First-principles data

formula & symmetry & system & method & remark & result \\
\hline
B4 OZn & - & In$_{Zn}$-N$_{O}$ pair & PBE0 & - & pair binding energy (positive = bound) for (In$_{Zn}$-N$_{O}$)$^{+}$ from In$_{Zn}^{+}$ + N$_{O}^{0}$ 0.10 eV; pair binding energy (positive = bound) for (In$_{Zn}$-N$_{O}$)$^{0}$ from In$_{Zn}^{+}$ + N$_{O}^{-}$ 0.91 eV \\
monoclinic ZrO2 & P21/c & N on O's site next to Ti on Zr's site & DFT (r2SCAN) & the host may rearrange around N_O(+3) & pair binding energy (positive = bound) for (N$_{O}$-Ti$_{Zr}$)$^{3+}$ from N$_{O}^{3+}$ + Ti$_{Zr}^{0}$ 1.13 eV \\
monoclinic HfO$_2$ & - & Ca$_{Hf}$-S$_{O}$ pair & hybrid DFT (HSE06) & - & pair binding energy (positive = bound) for (Ca$_{Hf}$-S$_{O}$)$^{2+}$ from Ca$_{Hf}^{2-}$ + S$_{O}^{4+}$ 2.73 eV; pair binding energy (positive = bound) for (Ca$_{Hf}$-S$_{O}$)$^{0}$ from Ca$_{Hf}^{2-}$ + S$_{O}^{2+}$ 1.76 eV; pair binding energy (positive = bound) for (Ca$_{Hf}$-S$_{O}$)$^{2-}$ from Ca$_{Hf}^{2-}$ + S$_{O}^{0}$ 0.37 eV \\
ordered Hf$_{0.5}$Zr$_{0.5}$O$_2$ & Pc, No. 7 & Sr$_{Hf}$-H$_{i}$ pair, ordered mixed crystal & hybrid DFT (HSE06) & the host may rearrange around Sr_Hf–H_i(+1) & pair binding energy (positive = bound) for (Sr$_{Hf}$-H$_{i}$)$^{+}$ from Sr$_{Hf}^{0}$ + H$_{i}^{+}$ 0.30 eV \\
alpha-quartz O$_2$Si & - & Zr$_{Si}$-K$_{i}$ pair & hybrid DFT (HSE06) & the host may rearrange around Zr_Si–K_i(-1); Zr_Si–K_i(-1) may not be converged; the host may rearrange around K_i(-1) & pair binding energy (positive = bound) for (Zr$_{Si}$-K$_{i}$)$^{-}$ from Zr$_{Si}^{0}$ + K$_{i}^{-}$ 0.40 eV \\
TeZn & F$\bar{4}$3m, No. 216 & V$_{Zn}$-H$_{i}$ pair & hybrid DFT (HSE06) & - & pair binding energy (positive = bound) for Fermi energy at the valence band edge 0.90 eV; pair binding energy (positive = bound) for Fermi energy at mid-gap 1.48 eV; pair binding energy (positive = bound) for neutral pair from neutral constituents 2.50 eV \\
4H-CSi & - & F$_{C}$-Ti$_{Si}$ pair & DFT (r2SCAN) & - & pair binding energy (positive = bound) for (F$_{C}$-Ti$_{Si}$)$^{3+}$ from F$_{C}^{3+}$ + Ti$_{Si}^{0}$ 0.76 eV; pair binding energy (positive = bound) for (F$_{C}$-Ti$_{Si}$)$^{+}$ from F$_{C}^{+}$ + Ti$_{Si}^{0}$ 0.92 eV; pair binding energy (positive = bound) for (F$_{C}$-Ti$_{Si}$)$^{0}$ from F$_{C}^{0}$ + Ti$_{Si}^{0}$ 1.70 eV; pair binding energy (positive = bound) for (F$_{C}$-Ti$_{Si}$)$^{-}$ from F$_{C}^{0}$ + Ti$_{Si}^{-}$ 2.25 eV \\
sinoite (N$_2$OSi$_2$) & - & F$_{O}$-F$_{O}$ pair & hybrid DFT (HSE06) & - & pair binding energy (positive = bound) for (F$_{O}$-F$_{O}$)$^{2+}$ from F$_{O}^{+}$ + F$_{O}^{+}$ -0.47 eV; pair binding energy (positive = bound) for (F$_{O}$-F$_{O}$)$^{0}$ from F$_{O}^{-}$ + F$_{O}^{+}$ 0.71 eV; pair binding energy (positive = bound) for (F$_{O}$-F$_{O}$)$^{2-}$ from F$_{O}^{-}$ + F$_{O}^{-}$ -0.48 eV \\
2H-Se$_2$W & P6$_3$/mmc, No. 194 & P$_{Se}$-V$_{W}$ pair & hybrid DFT (HSE06) & P_Se–v_W(-3) may not be converged; P_Se–v_W can rearrange into a lower defect & pair binding energy (positive = bound) for Fermi energy at the conduction band edge -0.44 eV \\
diamond-cubic Ge & - & B$_{Ge}$-C$_{Ge}$ pair & hybrid DFT (HSE06) & - & pair binding energy (positive = bound) for Fermi energy at the valence band edge -0.46 eV; pair binding energy (positive = bound) for Fermi energy at mid-gap -0.46 eV; pair binding energy (positive = bound) for Fermi energy at the conduction band edge -0.46 eV; pair binding energy (positive = bound) for neutral pair from neutral constituents -0.46 eV \\
β-Ga$_2$O$_3$ & - & S$_{O}$-Zn$_{Ga}$ pair & hybrid DFT (HSE06) & S_O–Zn_Ga(+5) can rearrange into a lower defect; S_O–Zn_Ga(+5) has rearranged away from the named sites; S_O–Zn_Ga(+5) may not be converged; the host may rearrange around S_O–Zn_Ga(+5); S_O(+4) may not be converged; the host may rearrange around S_O(+4) & pair binding energy (positive = bound) for (S$_{O}$-Zn$_{Ga}$)$^{5+}$ from S$_{O}^{4+}$ + Zn$_{Ga}^{+}$ 3.42 eV \\
alpha-Al2O3 & R-3c & Mg on Al's site next to a vacancy of O & hybrid DFT (HSE06) & - & pair binding energy (positive = bound) for (Mg$_{Al}$-V$_{O}$)$^{+}$ from Mg$_{Al}^{-}$ + V$_{O}^{2+}$ 1.24 eV; pair binding energy (positive = bound) for (Mg$_{Al}$-V$_{O}$)$^{0}$ from Mg$_{Al}^{-}$ + V$_{O}^{+}$ 0.79 eV; pair binding energy (positive = bound) for (Mg$_{Al}$-V$_{O}$)$^{-}$ from Mg$_{Al}^{-}$ + V$_{O}^{0}$ 0.19 eV \\
rutile O$_2$Sn & P4$_2$/mnm, No. 136 & Al$_{Sn}$-In$_{Sn}$ pair & hybrid DFT (HSE06) & Al_Sn–In_Sn(+2) can rearrange into a lower defect; the host may rearrange around Al_Sn–In_Sn(+2) & pair binding energy (positive = bound) for Fermi energy at the valence band edge 0.85 eV \\
cubic SeZn & - & Cl$_{Se}$-V$_{Se}$ pair & hybrid DFT (HSE06) & - & pair binding energy (positive = bound) for (Cl$_{Se}$-V$_{Se}$)$^{3+}$ from Cl$_{Se}^{+}$ + V$_{Se}^{2+}$ -0.72 eV \\
zinc-blende GaP & - & Zn$_{Ga}$-V$_{Ga}$ pair & hybrid DFT (HSE06) & Zn_Ga–v_Ga(0) can rearrange into a lower defect; the host may rearrange around Zn_Ga–v_Ga(0); Zn_Ga–v_Ga can rearrange into a lower defect; v_Ga can rearrange into a lower defect & pair binding energy (positive = bound) for Fermi energy at the valence band edge 0.78 eV; pair binding energy (positive = bound) for neutral pair from neutral constituents 0.78 eV \\
cubic CaF$_2$ & - & V$_{Ca}$-V$_{Ca}$ pair & hybrid DFT (HSE06) & the host may rearrange around v_Ca–v_Ca(0); the host may rearrange around v_Ca(0) & pair binding energy (positive = bound) for neutral pair from neutral constituents 1.31 eV \\